Computed values

tetragonal Mn₆ZnGeN₂ (P4/mmm, tetragonal) by DFT-r2SCAN -> unit cell volume (10 atoms) 125.9 Å³, volume per atom 12.59 Å³
hexagonal RhB (P6₃/mmc, hexagonal) by DFT-r2SCAN -> cell volume (4 atoms) 40.40 Å³
monoclinic PbZnO₂ (P2₁/m, monoclinic) by DFT-r2SCAN -> unit cell volume 134.0 Å³, number of formula units Z 2
Mg2Zn3S2Se3 (Imm2) by DFT-PBEsol -> volume of the conventional unit cell (20 atoms) 448.4 Å³, volume per atom 22.42 Å³
orthorhombic Ca(HF₂)₂ (Fddd, orthorhombic) by DFT-r2SCAN -> volume of the unit cell (Z = 8) 588.6 Å³
trigonal BSe (P3̄m1, trigonal) by PBEsol+D3(BJ) -> volume of the conventional unit cell 61.56 Å³, number of atoms in the cell 4
MgIn2O4 (P4122) by DFT-r2SCAN -> unit cell volume 349.4 Å³, number of formula units Z 4
double perovskite Ba₂LuRuO₆ by DFT-PBEsol (remark: not the ground state) -> unit cell volume 556.6 Å³, number of formula units Z 4
orthorhombic Gd(OH)₂Cl (Pnma, orthorhombic) by r2SCAN+rVV10 -> volume of the conventional unit cell (24 atoms) 286.6 Å³
LiCuHf2Se5 (Cmcm) by PBE+D3(BJ) -> cell volume V (36 atoms) 762.6 Å³
tetragonal CuPt₄ (I4/m, tetragonal) by PET-MAD-S 1.6 (machine-learned potential) -> unit cell volume (10 atoms) 146.7 Å³
tetragonal FePt₃Cd₂ (P4/mmm, tetragonal) by HSE12s -> volume of the conventional unit cell (Z = 1) 97.18 Å³
tetragonal RhCo₃Ni₂Cu₆ (I4/mmm, tetragonal) by DFT-HSE06 (remark: doubtful) -> volume of the conventional unit cell 296.0 Å³, number of formula units Z 2, volume per atom 12.33 Å³
Ba2Mg2Se3S (Pmm2) by DFT-PBEsol -> cell volume 216.3 Å³, number of formula units Z 1, volume per atom 27.04 Å³
rhombohedral Zn₅S₂SeTe₂ (R3m, rhombohedral) by MACE-MPA-0+D3(BJ) (machine-learned potential) -> unit cell volume (hexagonal axes, 30 atoms) 707.3 Å³
tetragonal ThCoIrSi₂ (P4/nmm, tetragonal) by DFT-r2SCAN -> cell volume 166.1 Å³, number of formula units Z 2